GGA-PBEsol run on β-tridymite SiO2 (P63/mmc) finished: unit cell volume (Z = 4) = 205.6 Å³
r²SCAN run on Ga3BAsSb2P (Pm) finished: unit cell volume = 177.8 Å³, number of formula units Z = 1